Computed values

We ran r²SCAN+rVV10 on amorphous Si64N36 at 2.281 g/cm³ (remark: a learned potential made the glass) and found that its vibrational entropy (300 K) is 1.73 k_B per atom and its zero-point vibrational energy is 86.7 meV per atom.
When Y5Zn4In [P4/mmm] is calculated with r2SCAN meta-GGA, the distance to the convex hull is 9 meV per atom, the cohesive energy per atom is 3.33 eV atom⁻¹, the electronic density of states at the Fermi level N(EF) is 0.84 per eV per atom, the unrenormalised electronic heat capacity coefficient is 19.9 mJ/(mol K²) and the mass density is 5.83 g/cc.
When Ag1 Ni2 S3 [P-3m1] is calculated with r2SCAN meta-GGA, the distance to the convex hull is 31 meV per atom, the cohesive energy per atom is 3.87 eV atom⁻¹, the electronic density of states at the Fermi level N(EF) is 0.05 per eV per atom, the unrenormalised electronic heat capacity coefficient is 0.66 mJ/(mol K²) and the mass density is 5.47 g/cc.
We ran a learned potential, harmonic, on a structure that the potential relaxed and DFT didn't on KNdO2 [P63/mmc] and found that its MLIP ratio of the top to the bottom of the first phonon gap (1 if gapless) is 1.08, its MLIP zero-point energy E_ZPE is 43.3 meV per atom and its harmonic lattice entropy at 298 K from ML force field phonons is 108.4 J/(mol K).
We ran r2SCAN meta-GGA on Ag3 Au9 Sr1 [C2/m] and found that its distance to the convex hull is 54 meV per atom, its cohesive energy per atom is 3.38 eV atom⁻¹, its electronic density of states at the Fermi level N(EF) is 0.22 per eV per atom, its unrenormalised electronic heat capacity coefficient is 6.8 mJ/(mol K²), its mass density is 14.45 g/cc and its SOC-corrected formation energy is -0.198 eV atom⁻¹.
We ran PBEsol+DMFT on Pb1 S3 Ti1 [Pm-3m] and found that its electronic heat capacity coefficient is 1.945 mJ/(mol K²).
We ran r2SCAN meta-GGA on Cd1 Cs2 F6 Li1 [Fm-3m] and found that its distance to the convex hull is 54 meV per atom, its cohesive energy per atom is 3.49 eV atom⁻¹, its electronic density of states at the Fermi level N(EF) is 0.49 per eV per atom, its unrenormalised electronic heat capacity coefficient is 11.4 mJ/(mol K²) and its mass density is 5.05 g/cc.
We ran PBEsol+DMFT on Bi3 O9 Ru2 Sc1 [C2/m] (under an applied pressure of 5 GPa) and found that its electronic heat capacity coefficient is 47.38 mJ/(mol K²).
We ran PBEsol+DMFT on Nb3 Te1 [Pm-3n] and found that its electronic heat capacity coefficient is 5.612 mJ/(mol K²).
When Ag7 Rh1 [Fm-3m] is calculated with PBEsol+DMFT, the electronic heat capacity coefficient is 9.128 mJ/(mol K²).
When Al3 Fe2 Si1 [Fd-3m] is calculated with r2SCAN meta-GGA, the distance to the convex hull is 8 meV per atom, the cohesive energy per atom is 4.38 eV atom⁻¹, the electronic density of states at the Fermi level N(EF) is 0.32 per eV per atom, the unrenormalised electronic heat capacity coefficient is 4.50 mJ/(mol K²) and the mass density is 4.75 g/cc.
When C6 La3 Mn2 [P6_3/m] is calculated with r2SCAN meta-GGA, the distance to the convex hull is 27 meV per atom, the cohesive energy per atom is 6.10 eV atom⁻¹, the electronic density of states at the Fermi level N(EF) is 0.04 per eV per atom, the unrenormalised electronic heat capacity coefficient is 1.1 mJ/(mol K²) and the mass density is 5.99 g/cc.
When BaIn2P2 [R-3m] is calculated with PET-OMAD-S (machine-learned potential), the lowest zone-center optical phonon frequency (negative if imaginary) is 56.07 cm^-1, the average linear CTE at room temperature is 11.20 ×10⁻⁶ K⁻¹, the α⊥c(300 K) is 10.06 ×10⁻⁶ K⁻¹, the linear expansion coefficient α∥c at room temperature is 13.47 ×10⁻⁶ K⁻¹, the Grüneisen constant γ at room temperature is 1.177 and the isobaric heat capacity at room temperature is 118.95 J/(mol K).
Experimentally, BaO (Fm-3m) has a standard entropy of 70.42 J/(mol K) (298 K). When BaO [P63/mmc] is calculated with r²SCAN+rVV10, the vibrational contribution to the entropy at 50 K is 9.4 J/(mol K), the vibrational contribution to the entropy at 100 K is 25.6 J/(mol K), the vibrational contribution to the entropy at 200 K is 51.2 J/(mol K), the vibrational contribution to the entropy at 298 K is 69.0 J/(mol K), the vibrational contribution to the entropy at 600 K is 102.4 J/(mol K) and the vibrational contribution to the entropy at 1000 K is 127.6 J/(mol K).
When chalcopyrite lithium aluminum telluride (LiAlTe2) is calculated with a learned potential, harmonic, on a structure that the potential relaxed and DFT didn't, the MLIP ratio of the top to the bottom of the first phonon gap (1 if gapless) is 1.12, the MLIP zero-point energy E_ZPE is 37.3 meV per atom and the harmonic lattice entropy at 298 K from ML force field phonons is 136.0 J/(mol K).
When K3P11 [Pbcn] is calculated with r²SCAN+rVV10, the molar heat capacity at constant volume at 50 K is 88 J/(mol K), the molar heat capacity at constant volume at 100 K is 165 J/(mol K), the molar heat capacity at constant volume at 200 K is 262 J/(mol K), the molar heat capacity at constant volume at 298 K is 302 J/(mol K), the molar heat capacity at constant volume at 600 K is 336 J/(mol K) and the molar heat capacity at constant volume at 1000 K is 344 J/(mol K).
When Ga5 Ti2 Zr1 [I4/mmm] is calculated with r2SCAN meta-GGA, the distance to the convex hull is 17 meV per atom, the cohesive energy per atom is 4.20 eV atom⁻¹, the electronic density of states at the Fermi level N(EF) is 0.43 per eV per atom, the unrenormalised electronic heat capacity coefficient is 8.00 mJ/(mol K²) and the mass density is 6.85 g/cc.
When Ba2 N1 Ru1 Zn1 [P4/mmm] is calculated with PBEsol+DMFT, the electronic heat capacity coefficient is 6.290 mJ/(mol K²).
When Si4 Ti2 Y1 [Immm] is calculated with r2SCAN meta-GGA, the distance to the convex hull is 102 meV per atom, the cohesive energy per atom is 5.23 eV atom⁻¹, the electronic density of states at the Fermi level N(EF) is 0.47 per eV per atom, the unrenormalised electronic heat capacity coefficient is 7.84 mJ/(mol K²) and the mass density is 4.26 g/cc.
When antiperovskite Ti3TlN is calculated with r2SCAN meta-GGA, the distance to the convex hull is 37 meV per atom, the cohesive energy per atom is 5.05 eV atom⁻¹, the electronic density of states at the Fermi level N(EF) is 0.43 per eV per atom, the unrenormalised electronic heat capacity coefficient is 5.05 mJ/(mol K²), the mass density is 8.07 g/cc and the SOC-corrected formation energy is -0.890 eV atom⁻¹.
We ran r2SCAN meta-GGA on Ga1 In7 O12 [C2/c] and found that its equilibrium volume at room temperature is 12.80 Å^3/atom, its crystal density (300 K) is 6.91 g/cc, its B_static is 172 GPa, its inverse compressibility at 0 K is 168 GPa, its inverse compressibility at room temperature is 165 GPa and its constant-pressure heat capacity at room temperature is 400 J/(mol K).
We ran r2SCAN meta-GGA on Mn5PdPt6 [Immm] and found that its distance to the convex hull is 0.0 meV per atom, its cohesive energy per atom is 5.19 eV atom⁻¹, its electronic density of states at the Fermi level N(EF) is 0.39 per eV per atom, its unrenormalised electronic heat capacity coefficient is 11.2 mJ/(mol K²), its mass density is 14.52 g/cc and its SOC-corrected formation energy is -0.646 eV atom⁻¹.
When Au1 Pd4 W1 [Pmmm] is calculated with r2SCAN meta-GGA, the distance to the convex hull is 20 meV per atom, the cohesive energy per atom is 4.71 eV atom⁻¹, the electronic density of states at the Fermi level N(EF) is 0.53 per eV per atom, the unrenormalised electronic heat capacity coefficient is 7.56 mJ/(mol K²), the mass density is 14.59 g/cc and the SOC-corrected formation energy is -0.080 eV atom⁻¹.
When Bi3 Rh6 Si1 Sr1 [P-6m2] is calculated with r2SCAN meta-GGA, the distance to the convex hull is 34 meV per atom, the cohesive energy per atom is 4.60 eV atom⁻¹, the electronic density of states at the Fermi level N(EF) is 0.34 per eV per atom, the unrenormalised electronic heat capacity coefficient is 8.9 mJ/(mol K²), the mass density is 11.09 g/cc and the SOC-corrected formation energy is -0.388 eV atom⁻¹.